* trigonal KSrBiO₃ [#147]: DFT-r2SCAN magnetic moment 0.00 μB per atom
* Li3H2F [Immm]: r2SCAN+rVV10 magnetic moment 0.00 μB per atom
* cubic HfTc₂Sb [#225]: r2SCAN+rVV10 magnetic moment 0.00 μB per atom
* hexagonal Ca₃VN₃ [#176]: r2SCAN+rVV10 magnetic moment 0.00 μB per atom